DFT results

When triclinic C9H4Cl3IO in P-1, no. 2 is calculated with r²SCAN+rVV10, the unit cell volume (Z = 2) is 529.9 Å³.
When orthorhombic Au7Rb3 in Cmmm, no. 65 is calculated with DFT (r2SCAN), the unit cell volume (20 atoms) is 551.2 Å³.
We ran DFT-PBEsol on tetragonal ClGaH4Na2O4 in P4/nmm, no. 129 and found that its unit cell volume is 289.3 Å³ and its number of atoms in the cell is 24.
We ran DFT (r2SCAN) on cubic Fe3Pt in Pm-3n, no. 223 and found that its unit cell volume is 105.4 Å³ and its number of atoms in the cell is 8.
When monoclinic Hf5Se2Te6 in C2/m, no. 12 is calculated with DFT-PBEsol, the unit cell volume (Z = 2) is 694.4 Å³ and the volume per atom is 26.71 Å³.
When orthorhombic AlCl4In3O4 in Fmm2, no. 42 is calculated with r²SCAN+D3(BJ), the unit cell volume is 880.1 Å³ and the number of formula units Z is 4.
We ran r²SCAN+U+rVV10 on GeMnO3 ilmenite and found that its unit cell volume (hexagonal axes, 30 atoms) is 311.7 Å³ and its volume per atom is 10.39 Å³.
When monoclinic PbRh10Sn in C2/m, no. 12 is calculated with hybrid DFT (HSE06), the unit cell volume is 351.3 Å³, the number of atoms in the cell is 24 and the volume per atom is 14.64 Å³.
When C10H10CuN2S8 in P-1 is calculated with rVV10, the unit cell volume is 796.9 Å³ and the number of atoms in the cell is 62.
When trigonal F3Mn in P321, no. 150 is calculated with r²SCAN+U, the unit cell volume is 282.2 Å³ and the number of atoms in the cell is 24.
We ran DFT (r2SCAN) on monoclinic Si2Sr3Zn4 in C2/m, no. 12 and found that its unit cell volume (Z = 2) is 436.1 Å³.
We ran DFT (r2SCAN) on tetragonal Al2Co2IrMn2Pd in P-4m2, no. 115 and found that its unit cell volume (Z = 1) is 103.4 Å³.
We ran DFT (LDA) on Mg3Te2S in Cc and found that its unit cell volume (Z = 4) is 683.5 Å³.
We ran PET-OMat-S (machine-learned potential) on tetragonal CrIr2Rh in I4/mmm, no. 139 and found that its unit cell volume is 110.1 Å³, its number of atoms in the cell is 8 and its volume per atom is 13.76 Å³.
When cubic FeNb6Rh in Pm-3, no. 200 is calculated with hybrid DFT (HSE06), the unit cell volume is 130.4 Å³, the number of atoms in the cell is 8 and the volume per atom is 16.30 Å³.
When RbNa2Ag3As2 in R-3m is calculated with r²SCAN+rVV10, the unit cell volume (hexagonal axes) is 583.0 Å³, the number of atoms in the cell is 24 and the volume per atom is 24.29 Å³.
When hexagonal Al3RuSi2Y3 in P-62m, no. 189 is calculated with SG4, the unit cell volume (9 atoms) is 170.3 Å³.
When rhombohedral Gd2(C3H2O6)3·6H2O in R32, no. 155 is calculated with r²SCAN+rVV10, the unit cell volume (hexagonal axes) is 1630 Å³ and the number of formula units Z is 3.
We ran MACE-MPA-0 (machine-learned potential) on orthorhombic LiO in Pnma, no. 62 and found that its unit cell volume is 140.5 Å³ and its number of atoms in the cell is 16.
We ran DFT-PBEsol on GaNbO4 in F-43m and found that its unit cell volume (Z = 4) is 599.2 Å³.
We ran DFT (r2SCAN) on tetragonal Al2LuO6Sc in I-42m, no. 121 and found that its unit cell volume is 191.7 Å³ and its number of formula units Z is 2.
When hexagonal GeMn2Rh3 in P63/mmc, no. 194 is calculated with DFT-PBEsol (remark: not the ground state), the unit cell volume (12 atoms) is 175.9 Å³.
We ran DFT (r2SCAN) on hexagonal N2SeSn2 in P63/mmc, no. 194 and found that its unit cell volume (Z = 2) is 158.9 Å³.
We ran DFT-PBE on Pt6ZnSi in P4/mmm and found that its unit cell volume (Z = 1) is 119.8 Å³.